Compound & Symmetry & Functional & Result \\
\hline
orthorhombic CdCuCsS₂ & Cmme & HSE06 hybrid DFT & volume of the unit cell (Z = 4) 561.8 Å³ \\
orthorhombic SnPb₂S₃ & Pmmn & GGA-PBEsol & volume of the unit cell (12 atoms) 300.7 Å³ \\